First-principles data

| crystal | method | segregation energy at the most favorable site [eV] | excess volume per solute atom [Å^3] |
|---|---|---|---|
| Zr in Al at 600 K | r²SCAN | -0.743 | 9.44 |